Computed values

We ran GGA-PBEsol on AlAsIn₃Sb₃ [R3m] and found that its conventional cell volume (hexagonal axes) is 602.3 Å³ and its number of atoms in the cell is 24.
We ran r2SCAN+rVV10 on CoCr₅V₆ [Immm] and found that its conventional cell volume is 295.4 Å³ and its number of formula units Z is 2.
When Al₆MgO₁₀ [Cm] is calculated with r²SCAN, the conventional cell volume (136 atoms) is 1270 Å³.
We ran SevenNet-l3i5 (machine-learned potential) on SnCa3Hf4O12 [Im-3] and found that its conventional cell volume is 532.7 Å³, its number of formula units Z is 2 and its volume per atom is 13.32 Å³.
When Cs₄F₉NaO₃SnW [R3m] is calculated with r²SCAN, the conventional cell volume (hexagonal axes, 57 atoms) is 1102 Å³.
When 4H-BaRuO3 [P63/mmc] is calculated with GGA-PBEsol, the conventional cell volume is 263.3 Å³, the number of formula units Z is 4 and the volume per atom is 13.16 Å³.
When FLaO₅Sc₂Sr [Cmc2₁] is calculated with r²SCAN, the conventional cell volume (Z = 4) is 538.8 Å³ and the volume per atom is 13.47 Å³.
We ran GGA-PBE on ZnGeSi2N4 [I-4] and found that its conventional cell volume is 185.1 Å³, its number of formula units Z is 2 and its volume per atom is 11.57 Å³.
When VHfSe3Te [Pm] is calculated with r2SCAN+D3(BJ), the conventional cell volume (6 atoms) is 144.9 Å³.
When RuSi₂Ta₂ [C2/m] is calculated with GGA-PBEsol, the conventional cell volume is 296.6 Å³, the number of formula units Z is 4 and the volume per atom is 14.83 Å³.
When rock-salt NNd is calculated with r²SCAN, the conventional cell volume (Z = 4) is 137.4 Å³.
We ran r²SCAN on InAl2NP2 [I-4m2] and found that its conventional cell volume (12 atoms) is 213.3 Å³.
We ran DFT-LDA on NbO₆PbSr₂ [P4/mmm] and found that its conventional cell volume (Z = 1) is 145.5 Å³.
When Mg4Zn2S4TeSe [Cm] is calculated with DFT-LDA, the conventional cell volume is 546.7 Å³ and the number of formula units Z is 2.
We ran PBEsol+U on Ti6O [Cmmm] and found that its conventional cell volume (Z = 2) is 215.4 Å³.
When AuCo₇ [Fm3̄m] is calculated with DFT-LDA, the conventional cell volume (Z = 4) is 349.8 Å³.
When MgI2 [P63mc] is calculated with r2SCAN+D3(BJ), the conventional cell volume is 206.0 Å³ and the number of formula units Z is 2.
When CaBe2N2 [I4/mcm] is calculated with r²SCAN, the conventional cell volume is 210.4 Å³ and the number of formula units Z is 4.
We ran r²SCAN on NiS₂ [Pnnm] and found that its conventional cell volume is 89.55 Å³ and its number of atoms in the cell is 6.
When A15 Mo3Os [Pm-3n] is calculated with r²SCAN, the conventional cell volume is 122.7 Å³ and the number of formula units Z is 2.
When Bi₂Se₆Te [R3̄m] is calculated with r2SCAN+rVV10, the conventional cell volume (hexagonal axes, 27 atoms) is 745.2 Å³.
When Hg₂STe₄Zn₃ [R3m] is calculated with GGA-PBEsol, the conventional cell volume (hexagonal axes) is 858.8 Å³, the number of formula units Z is 3 and the volume per atom is 28.63 Å³.
We ran GGA-PBEsol on ClRb [Pm3̄m] and found that its conventional cell volume (Z = 1) is 58.66 Å³.
When AsI₃ [R3̄] is calculated with AM05 (remark: it relaxed far from the starting structure), the conventional cell volume (hexagonal axes) is 1583 Å³ and the number of formula units Z is 6.
When Co₂NiS₂Sn₂ [C2/m] is calculated with GGA-PBEsol, the conventional cell volume is 212.6 Å³ and the number of atoms in the cell is 14.
We ran LAK on C40 Si₂Ta and found that its conventional cell volume is 131.3 Å³ and its number of formula units Z is 3.
We ran r²SCAN on HLaMgSi [P4/nmm] and found that its conventional cell volume is 149.9 Å³ and its number of atoms in the cell is 8.
When O₃Rb₂Sn₂ [I2₁3] is calculated with r2SCAN+rVV10, the conventional cell volume is 630.0 Å³, the number of formula units Z is 4 and the volume per atom is 22.50 Å³.
When As₃GaIn₂ [C2/m] is calculated with GGA-PBEsol, the conventional cell volume is 522.8 Å³, the number of formula units Z is 4 and the volume per atom is 21.78 Å³.
We ran r²SCAN on c-Si and found that its conventional cell volume is 161.8 Å³ and its number of atoms in the cell is 8.
When Ag2ZnSiSe2S2 [C2] is calculated with MACE-MPA-0 (machine-learned potential), the conventional cell volume (16 atoms) is 369.5 Å³.
When CdHgTe₄Zn₂ [P4̄m2] is calculated with HSE, the conventional cell volume is 256.4 Å³ and the number of formula units Z is 1.